According to r²SCAN, RuBe2 in P-62m, hexagonal has a net magnetization of 0.00 μB per atom. At the PBEsol level, KLi3Br4 in Pm-3m, cubic shows a mean high-frequency relative permittivity of 3.179, an isotropically averaged refractive index n(λ → ∞) of 1.783 and a ne − no of 0.000.